First-principles data

Li2HgSiSSe3 (space group Cm, monoclinic) was studied in r²SCAN, where its volume equals 23.1 Å3/atom.

Ta2NbV (space group P4/mmm, tetragonal) was studied in r²SCAN, where its ε2^inter(0.5 eV) equals 95, its ε2^inter(0.75 eV) equals 97, its ε2^inter(1 eV) equals 45, its ε2^inter(1.25 eV) equals 26, its ε2^inter(1.5 eV) equals 19 and its ε2^inter(2 eV) equals 17.

Within r²SCAN, RaEu2F8 (space group C2/m, monoclinic) is found to have a radium electric field gradient (Vzz) of 7.30 ×10²¹ V/m² and an asymmetry parameter η of the Ra EFG tensor of 0.03.

Within r²SCAN, Ni15Zn4Sb (space group P4/mmm, tetragonal) is found to have a volume of 11.3 Å3/atom.

Ag2GeSiS4 (space group Pmn21, orthorhombic) was studied in r²SCAN, where its avg. Bader charge (Ag) equals 0.46 e, its avg. Bader charge (Ge) equals 0.93 e, its avg. Bader charge (Si) equals 2.65 e and its avg. Bader charge (S) equals -1.12 e.

Within r²SCAN+U, a Zr2MoO6(0 1 0) slab (space group P-1, triclinic) (top layer Zr, then O) is found to have a filled surface-state level above Ev of 0.67 eV and a mean tensile surface stress (τ11 + τ22)/2 of -0.1 N/m.

Within r²SCAN, ScAl7N8 (space group Cm, monoclinic) is found to have an electron Fröhlich coupling constant of 0.697, an electron polaron binding energy of 76 meV, a m*_pol (electron) of 0.36 m_e and a mean energy of the longitudinal polar phonons of 108 meV.

Within r²SCAN, Nd2GeB2O8 (space group Pbcn, orthorhombic) is found to have an electron effective mass m* of 0.79 m_e.